Calculated properties

1. Ta2Se (space group No. 129): DFT-PBEsol logarithmic average phonon frequency ω_log with spin-orbit coupling 12.8 meV, λ_L (clean limit, with SOC) 114 nm, intrinsic coherence length ξ_0 (SOC included) 43 nm, relative width of the superconducting gap distribution on the Fermi surface (SOC included) 43 %, product λ⟨ω²⟩ of EPC constant and mean square phonon frequency (SOC included) 168 meV²